First-principles data

Q: What does DFT-PBEsol give for EuCoPdAl9 (P-6m2)?
A: The cell volume is 212.6 Å³ and the number of formula units Z is 1.

Task: estimate the MACE-MPA-0 (machine-learned potential) result for Ti2Fe2In (P4/mbm).
Answer: cell volume V (10 atoms) 148.7 Å³

Task: estimate the DFT (r2SCAN) result for Ti4Rh3 (I4/mmm).
Answer: cell volume V (14 atoms) 209.7 Å³ and volume per atom 14.98 Å³

Q: What does r2SCAN+rVV10 give for TlCu2Te2 (I4/mmm)?
A: The unit cell volume is 242.6 Å³, the number of formula units Z is 2 and the volume per atom is 24.26 Å³.

Q: What does r2SCAN+U give for Li11Mn12(BO3)12 (P1)?
A: The unit cell volume (71 atoms) is 722.8 Å³ and the volume per atom is 10.18 Å³.

Q: What does DFT (r2SCAN) give for FeCoSi4 (R-3m)?
A: The cell volume V (hexagonal axes, Z = 3) is 227.1 Å³ and the volume per atom is 12.62 Å³.

Task: estimate the r2SCAN+U result for Li4Ni3Ti2O9 (C2/m).
Answer: volume of the conventional unit cell (Z = 2) 315.7 Å³

Q: What does hybrid DFT (HSE06) give for YSc2N3 (P-3m1)?
A: The cell volume V (Z = 1) is 74.16 Å³.

Task: estimate the DFT-PBEsol result for high-temperature tetragonal NbPO5.
Answer: unit cell volume (Z = 2) 168.6 Å³

Task: estimate the DFT (r2SCAN) result for Na3WN3 (Cc).
Answer: unit cell volume (56 atoms) 850.6 Å³

Task: estimate the PET-MAD-S 1.6 (machine-learned potential) result for Sr2RuS4 (I4/mmm).
Answer: unit cell volume (Z = 2) 320.5 Å³

Q: What does DFT (r2SCAN) give for Sc2Ni3Ga9 (C2/c)?
A: The conventional cell volume is 832.2 Å³ and the number of atoms in the cell is 56.

Task: estimate the PET-OMat-S (machine-learned potential) result for Rb2K2BeP2 (R3m).
Answer: conventional cell volume (hexagonal axes, Z = 3) 732.8 Å³

Task: estimate the r2SCAN+U result for Rb3Cu7O5 (P-62c).
Answer: unit cell volume 546.3 Å³ and number of atoms in the cell 30

Task: estimate the DFT (r2SCAN) result for YAuO3 (R-3c).
Answer: unit cell volume (hexagonal axes, 30 atoms) 388.3 Å³

Task: estimate the optPBE-vdW result for In2AsPS6 (Imm2).
Answer: unit cell volume (Z = 2) 525.0 Å³

Task: estimate the PBE+D3(BJ) result for α-V2O5 (Pmmn).
Answer: unit-cell volume 181.0 Å³ and number of formula units Z 2

Q: What does DFT (r2SCAN) give for Co3Ni4Ge (R-3m)?
A: The cell volume V (hexagonal axes) is 261.4 Å³ and the number of formula units Z is 3.

Q: What does PBE+U give for LiFe2P2O8 (Cm)?
A: The volume of the conventional unit cell is 281.6 Å³ and the number of formula units Z is 2.

Q: What does DFT-PBEsol give for LaZn2Si2 (Imm2)?
A: The unit cell volume is 181.9 Å³ and the number of formula units Z is 2.

Task: estimate the mBEEF result for Zr3PdAl3Ge2 (P-62m).
Answer: volume of the unit cell (9 atoms) 155.4 Å³

Q: What does r2SCANh give for cubic antiperovskite Mg3SbN?
A: The conventional cell volume is 81.50 Å³ and the number of formula units Z is 1.

Q: What does DFT (r2SCAN) give for Zn2PS4 (I-42m) (remark: doubtful)?
A: The unit cell volume is 287.3 Å³ and the number of formula units Z is 2.

Q: What does DFT (r2SCAN) give for CrB-type YSi (Cmcm)?
A: The volume of the conventional unit cell (8 atoms) is 173.8 Å³.